Calculated properties

Compound  Space group  Method  Remark  Result
rhombohedral LaScN2  R-3m  DFT-r2SCAN  -  total magnetic moment 0.00 μB/formula unit
Ni4TeSe3S4  R3  DFT-r2SCAN  -  net magnetic moment 0.00 μB per formula unit
tetragonal Th$_{5}$Bi$_{2}$La$_{2}$O$_{10}$  I4/mmm  DFT-HSE06  -  total spin moment 0.00 μB/formula unit
trigonal cerium(III) oxide (Ce$_{2}$O$_{3}$)  P$\bar{3}$m1  DFT-PBEsol  -  total magnetic moment per formula unit 2.0 μB
rhombohedral NiCo$_{9}$  R$\bar{3}$m  DFT-r2SCAN  -  net magnetic moment 17.04 μB per formula unit
SrFe2SiO5  P21/c  r2SCAN+U  -  net moment per formula unit 0.00 μB
hexagonal NbCrN$_{2}$  P$\bar{6}$m2  DFT-PBE  -  net magnetic moment 0.00 μB/formula unit
rhombohedral MoCsI$_{4}$  R3m  r2SCAN+rVV10  -  magnetic moment 0.00 μB per formula unit
monoclinic BaV$_{2}$O$_{10}$P$_{2}$  P2$_{1}$/c  r2SCAN+U  -  net magnetic moment 0.00 μB/formula unit
monoclinic yttrium oxytungstate (Y$_{2}$WO$_{6}$)  P2/c  DFT-r2SCAN  -  magnetic moment per formula unit 0.00 μB
TmSb  Fm-3m  DFT-HSE06  other calculations of this phase find no net moment  magnetic moment 1.51 μB per formula unit
monoclinic BiPbCsS$_{3}$  P2$_{1}$/m  r2SCAN+rVV10  -  net magnetic moment 0.00 μB per formula unit
tetragonal Ir$_{6}$CrRu  P4/mmm  DFT-PBEsol  not the ground state  total magnetic moment 0.00 μB per formula unit
SiS2  P-4m2  DFT-r2SCAN  -  net moment per formula unit 0.00 μB
Sr2FeN2  P-1  DFT-r2SCAN  -  net moment per formula unit 0.4 μB
Mn4Ni3As4  P-43m  DFT-r2SCAN  -  total magnetic moment 16.14 μB per formula unit
triclinic V$_{3}$Nb$_{5}$Al$_{16}$Li$_{8}$N$_{32}$  P1  SCAN  -  net magnetic moment per f.u. 0.00 μ_B
triclinic Se$_{4}$IBr  P1  rev-vdW-DF2  -  net magnetic moment per f.u. 0.00 μ_B
rhombohedral MoSc$_{3}$O$_{6}$  R$\bar{3}$  DFT-HSE06  -  net magnetic moment per f.u. 0.00 μ_B
Ru2Pt2Ni5  C2/m  DFT-PBEsol  another spin order may be lower  total magnetic moment 1.27 μB per formula unit
Gd2NBr2  P-3m1  r2SCAN+rVV10  the magnetic order is undecided  total magnetic moment 0.00 μB per formula unit
orthorhombic MnBaS$_{2}$  Pnma  DFT-r2SCAN  -  net magnetic moment per f.u. 0.00 μ_B
monoclinic PtPoO$_{4}$  P2$_{1}$/c  r2SCAN+rVV10  -  net moment per formula unit 0.00 μB
tetragonal AlGaRu  P4/mmm  r2SCAN+rVV10  -  net magnetic moment 0.00 μB/formula unit
Li5MgAlSn  R3m  DFT-r2SCAN  -  net magnetic moment 0.00 μB/formula unit
Ta6BeGe  Pm-3  DFT-r2SCAN  -  magnetic moment per formula unit 0.00 μB
monoclinic Ni$_{5}$Pd$_{5}$Co$_{2}$  C2/m  optPBE-vdW  -  magnetic moment 8.62 μB per formula unit
hexagonal MnPbS$_{3}$  P6$_{3}$mc  DFT (LDA)  another spin order may be lower  total magnetic moment per formula unit 2.89 μB
tetragonal FeTa$_{3}$  P4/mmm  SOGGA  -  net moment per formula unit 0.44 μB
tetragonal Ba$_{2}$RuO$_{6}$B  P4bm  DFT-r2SCAN  -  total spin moment 0.00 μB per formula unit
MnPd2Pt9  P4/mmm  HSE03  doubtful  magnetic moment 9.34 μB/formula unit
cubic FeRu  Pm$\bar{3}$m  DFT (LDA)  other calculations of this phase find no net moment  magnetic moment per formula unit 2.77 μB